{"formula": "monoclinic SnSrSe₂", "sg": "Cm", "xc": "r2SCAN + spin-orbit coupling", "remark": "The undoped crystal's own electrons and holes change the coefficient by 10 μV/K or more up to 10¹⁸ per cm³ at 600 K and up to 10¹⁹ at 900 K, and the second set's often at heavier doping and lower temperature too. Those values hang on the gap, and on giving electrons and holes the same relaxation time. r2SCAN usually makes a gap too narrow. HSE06 gives these bands a gap of 0.62 eV", "Seebeck coefficient S (undoped, DOS scattering, 300 K) [μV K⁻¹]": 279, "Seebeck coefficient S (undoped, DOS scattering, 600 K) [μV K⁻¹]": 150, "Seebeck coefficient S (undoped, DOS scattering, 900 K) [μV K⁻¹]": 84}
{"formula": "α-PbMgNa₂", "xc": "HSE06 + spin-orbit coupling", "Seebeck coefficient S (undoped, DOS scattering, 300 K) [μV K⁻¹]": 10, "Seebeck coefficient S (undoped, DOS scattering, 600 K) [μV K⁻¹]": 16}
{"formula": "TeSe", "sg": "P1", "xc": "HSE06 + spin-orbit coupling", "Seebeck coefficient S (undoped, DOS scattering, 600 K) [μV K⁻¹]": -547, "Seebeck coefficient S (undoped, DOS scattering, 900 K) [μV K⁻¹]": -307}
{"formula": "orthorhombic AuCa₂N", "sg": "Cmcm", "xc": "HSE06 + spin-orbit coupling", "Seebeck coefficient S (undoped, DOS scattering, 600 K) [μV K⁻¹]": -20, "Seebeck coefficient S (undoped, DOS scattering, 900 K) [μV K⁻¹]": -15}
{"formula": "tetragonal InIr₂Nb₂Sb", "sg": "I-42d", "xc": "HSE06 + spin-orbit coupling", "Seebeck coefficient S (undoped, DOS scattering, 600 K) [μV K⁻¹]": -204, "Seebeck coefficient S (undoped, DOS scattering, 900 K) [μV K⁻¹]": -204}
{"formula": "Ag2Sc2ZrS6", "sg": "P-31m", "xc": "HSE06 + spin-orbit coupling", "Seebeck coefficient S (undoped, DOS scattering, 900 K) [μV K⁻¹]": 109}
{"formula": "tetragonal ordered ZnGe₀.₅Si₀.₅As₂", "sg": "I-4", "xc": "r2SCAN + spin-orbit coupling", "remark": "The undoped crystal's own electrons and holes change the coefficient by 10 μV/K or more up to 10¹⁸ per cm³ at 900 K, and the second set's often at heavier doping and lower temperature too. Those values hang on the gap, and on giving electrons and holes the same relaxation time. r2SCAN usually makes a gap too narrow. HSE06 gives these bands a gap of 1.34 eV", "Seebeck coefficient S (undoped, DOS scattering, 600 K) [μV K⁻¹]": -557, "Seebeck coefficient S (undoped, DOS scattering, 900 K) [μV K⁻¹]": -381}
{"formula": "NaCl-type thulium antimonide", "xc": "HSE06", "Seebeck coefficient S (undoped, DOS scattering, 300 K) [μV K⁻¹]": -2, "Seebeck coefficient S (undoped, DOS scattering, 600 K) [μV K⁻¹]": -3, "Seebeck coefficient S (undoped, DOS scattering, 900 K) [μV K⁻¹]": -4}
{"formula": "hexagonal InBiO₂", "sg": "P6₃/mmc", "xc": "r2SCAN + spin-orbit coupling", "remark": "The undoped crystal's own electrons and holes change the coefficient by 10 μV/K or more up to 10²¹ per cm³ at 300 K, up to 10²¹ at 600 K and up to 10²¹ at 900 K, and the second set's often at heavier doping and lower temperature too. Those values, of which some even have their sign reversed, hang on the overlap, and on giving electrons and holes the same relaxation time. r2SCAN can close a real gap", "Seebeck coefficient S (undoped, DOS scattering, 300 K) [μV K⁻¹]": 7, "Seebeck coefficient S (undoped, DOS scattering, 600 K) [μV K⁻¹]": 13, "Seebeck coefficient S (undoped, DOS scattering, 900 K) [μV K⁻¹]": 14}
{"formula": "rhombohedral InCdSbSe", "sg": "R3m", "xc": "HSE06 + spin-orbit coupling", "Seebeck coefficient S (undoped, DOS scattering, 300 K) [μV K⁻¹]": -314, "Seebeck coefficient S (undoped, DOS scattering, 600 K) [μV K⁻¹]": -176, "Seebeck coefficient S (undoped, DOS scattering, 900 K) [μV K⁻¹]": -132}
{"formula": "cubic VTl₃Se₄", "sg": "I-43m", "xc": "r2SCAN + spin-orbit coupling", "Seebeck coefficient S (undoped, DOS scattering, 900 K) [μV K⁻¹]": 349}
{"formula": "orthorhombic PrAsS", "sg": "Pnma", "xc": "HSE06", "Seebeck coefficient S (undoped, DOS scattering, 600 K) [μV K⁻¹]": -18, "Seebeck coefficient S (undoped, DOS scattering, 900 K) [μV K⁻¹]": -4}
{"formula": "rhombohedral Nb₃HfO₆", "sg": "R-3", "xc": "r2SCAN + spin-orbit coupling", "remark": "The undoped crystal's own electrons and holes change the coefficient by 10 μV/K or more up to 10¹⁸ per cm³ at 900 K, and the second set's often at heavier doping and lower temperature too. Those values hang on the gap, and on giving electrons and holes the same relaxation time. r2SCAN usually makes a gap too narrow. HSE06 gives these bands a gap of 2.00 eV", "Seebeck coefficient S (undoped, DOS scattering, 900 K) [μV K⁻¹]": 503}
{"formula": "W3MoTe6Se2", "sg": "P3m1", "xc": "r2SCAN + spin-orbit coupling", "remark": "The undoped crystal's own electrons and holes change the coefficient by 10 μV/K or more up to 10¹⁹ per cm³ at 300 K, up to 10¹⁹ at 600 K and up to 10²⁰ at 900 K, and the second set's often at heavier doping and lower temperature too. Those values, of which some even have their sign reversed, hang on the gap, and on giving electrons and holes the same relaxation time. r2SCAN usually makes a gap too narrow. HSE06 gives these bands a gap of 0.30 eV", "Seebeck coefficient S (undoped, DOS scattering, 300 K) [μV K⁻¹]": -102, "Seebeck coefficient S (undoped, DOS scattering, 600 K) [μV K⁻¹]": -95, "Seebeck coefficient S (undoped, DOS scattering, 900 K) [μV K⁻¹]": -102}
{"formula": "HfPtGe", "sg": "Pnma", "xc": "HSE06 + spin-orbit coupling", "Seebeck coefficient S (undoped, DOS scattering, 300 K) [μV K⁻¹]": -18, "Seebeck coefficient S (undoped, DOS scattering, 600 K) [μV K⁻¹]": -28, "Seebeck coefficient S (undoped, DOS scattering, 900 K) [μV K⁻¹]": -36}
{"formula": "trigonal GeAsTe₃", "sg": "P-31m", "xc": "r2SCAN + spin-orbit coupling", "remark": "The undoped crystal's own electrons and holes change the coefficient by 10 μV/K or more up to 10¹⁹ per cm³ at 600 K and up to 10²⁰ at 900 K, and the second set's often at heavier doping and lower temperature too. Those values, of which some even have their sign reversed, hang on the gap, and on giving electrons and holes the same relaxation time. r2SCAN usually makes a gap too narrow. HSE06 gives these bands a gap of 0.53 eV", "Seebeck coefficient S (undoped, DOS scattering, 300 K) [μV K⁻¹]": -520, "Seebeck coefficient S (undoped, DOS scattering, 600 K) [μV K⁻¹]": -252, "Seebeck coefficient S (undoped, DOS scattering, 900 K) [μV K⁻¹]": -170}
{"formula": "MgTiNi2Sb2", "sg": "I-42d", "xc": "r2SCAN + spin-orbit coupling", "remark": "The undoped crystal's own electrons and holes change the coefficient by 10 μV/K or more up to 10¹⁹ per cm³ at 600 K and up to 10²⁰ at 900 K, and the second set's often at heavier doping and lower temperature too. Those values hang on the gap, and on giving electrons and holes the same relaxation time. HSE06 gives these bands a gap of 0.54 eV", "Seebeck coefficient S (undoped, DOS scattering, 300 K) [μV K⁻¹]": 461, "Seebeck coefficient S (undoped, DOS scattering, 600 K) [μV K⁻¹]": 204, "Seebeck coefficient S (undoped, DOS scattering, 900 K) [μV K⁻¹]": 140}
{"formula": "RbCu3S2", "sg": "C2/m", "xc": "r2SCAN + spin-orbit coupling", "remark": "The undoped crystal's own electrons and holes change the coefficient by 10 μV/K or more up to 10¹⁹ per cm³ at 900 K, and the second set's often at heavier doping and lower temperature too. Those values hang on the gap, and on giving electrons and holes the same relaxation time. r2SCAN usually makes a gap too narrow. HSE06 gives these bands a gap of 1.54 eV", "Seebeck coefficient S (undoped, DOS scattering, 600 K) [μV K⁻¹]": -642, "Seebeck coefficient S (undoped, DOS scattering, 900 K) [μV K⁻¹]": -428}
{"formula": "orthorhombic ordered W₀.₅Mo₀.₅Te₂", "sg": "Cmm2", "xc": "HSE06 + spin-orbit coupling", "Seebeck coefficient S (undoped, DOS scattering, 600 K) [μV K⁻¹]": 53, "Seebeck coefficient S (undoped, DOS scattering, 900 K) [μV K⁻¹]": 118}
{"formula": "rhombohedral VAg₃Se₃S", "sg": "R3m", "xc": "r2SCAN + spin-orbit coupling", "remark": "The undoped crystal's own electrons and holes change the coefficient by 10 μV/K or more up to 10¹⁸ per cm³ at 600 K and up to 10¹⁹ at 900 K, and the second set's often at heavier doping and lower temperature too. Those values hang on the gap, and on giving electrons and holes the same relaxation time. r2SCAN usually makes a gap too narrow. HSE06 gives these bands a gap of 1.53 eV", "Seebeck coefficient S (undoped, DOS scattering, 600 K) [μV K⁻¹]": 611, "Seebeck coefficient S (undoped, DOS scattering, 900 K) [μV K⁻¹]": 428}
{"formula": "AgPS3", "sg": "C2/m", "xc": "r2SCAN + spin-orbit coupling", "Seebeck coefficient S (undoped, DOS scattering, 900 K) [μV K⁻¹]": -621}
{"formula": "ErP", "sg": "Fm-3m", "xc": "HSE06", "Seebeck coefficient S (undoped, DOS scattering, 300 K) [μV K⁻¹]": -7, "Seebeck coefficient S (undoped, DOS scattering, 600 K) [μV K⁻¹]": -11, "Seebeck coefficient S (undoped, DOS scattering, 900 K) [μV K⁻¹]": -14}
{"formula": "K3BaCu7S6", "sg": "C2/m", "xc": "HSE06 + spin-orbit coupling", "Seebeck coefficient S (undoped, DOS scattering, 600 K) [μV K⁻¹]": -637, "Seebeck coefficient S (undoped, DOS scattering, 900 K) [μV K⁻¹]": -506}
{"formula": "Ba2PdTiO6", "sg": "Fm-3m", "xc": "r2SCAN + spin-orbit coupling", "remark": "The undoped crystal's own electrons and holes change the coefficient by 10 μV/K or more up to 10¹⁹ per cm³ at 600 K and up to 10²⁰ at 900 K, and the second set's often at heavier doping and lower temperature too. Those values, of which some even have their sign reversed, hang on the gap, and on giving electrons and holes the same relaxation time. r2SCAN usually makes a gap too narrow. HSE06 gives these bands a gap of 2.05 eV", "Seebeck coefficient S (undoped, DOS scattering, 600 K) [μV K⁻¹]": -752, "Seebeck coefficient S (undoped, DOS scattering, 900 K) [μV K⁻¹]": -515}
{"formula": "MgHgSe2", "sg": "Pmn21", "xc": "HSE06 + spin-orbit coupling", "Seebeck coefficient S (undoped, DOS scattering, 900 K) [μV K⁻¹]": -720}
{"formula": "rhombohedral ordered Sn₀.₈Ge₀.₂Te₀.₈Se₀.₂", "sg": "R3m", "xc": "HSE06 + spin-orbit coupling", "Seebeck coefficient S (undoped, DOS scattering, 900 K) [μV K⁻¹]": 43}
{"formula": "Be2Si2As3P", "sg": "C2", "xc": "HSE06 + spin-orbit coupling", "Seebeck coefficient S (undoped, DOS scattering, 900 K) [μV K⁻¹]": -132}
{"formula": "hexagonal ZnCaSi", "sg": "P6₃/mmc", "xc": "r2SCAN + spin-orbit coupling", "remark": "The undoped crystal's own electrons and holes change the coefficient by 10 μV/K or more up to 10²⁰ per cm³ at 300 K, up to 10²⁰ at 600 K and up to 10²⁰ at 900 K, and the second set's often at heavier doping and lower temperature too. Those values, of which some even have their sign reversed, hang on the overlap, and on giving electrons and holes the same relaxation time. r2SCAN can close a real gap. HSE06 gives these bands no gap", "Seebeck coefficient S (undoped, DOS scattering, 300 K) [μV K⁻¹]": 76, "Seebeck coefficient S (undoped, DOS scattering, 600 K) [μV K⁻¹]": 88, "Seebeck coefficient S (undoped, DOS scattering, 900 K) [μV K⁻¹]": 72}
{"formula": "RuNbSb half-Heusler", "xc": "HSE06 + spin-orbit coupling", "Seebeck coefficient S (undoped, DOS scattering, 600 K) [μV K⁻¹]": -775, "Seebeck coefficient S (undoped, DOS scattering, 900 K) [μV K⁻¹]": -525}
{"formula": "cubic UCdBa₂O₆", "sg": "Fm-3m", "xc": "r2SCAN + spin-orbit coupling", "Seebeck coefficient S (undoped, DOS scattering, 900 K) [μV K⁻¹]": 990}
{"formula": "tetragonal thallium indium ditelluride", "xc": "HSE06 + spin-orbit coupling", "Seebeck coefficient S (undoped, DOS scattering, 600 K) [μV K⁻¹]": 280, "Seebeck coefficient S (undoped, DOS scattering, 900 K) [μV K⁻¹]": 179}
{"formula": "CuPt-type In₀.₅Ga₀.₅As", "xc": "HSE06 + spin-orbit coupling", "Seebeck coefficient S (undoped, DOS scattering, 300 K) [μV K⁻¹]": -648, "Seebeck coefficient S (undoped, DOS scattering, 600 K) [μV K⁻¹]": -318, "Seebeck coefficient S (undoped, DOS scattering, 900 K) [μV K⁻¹]": -207}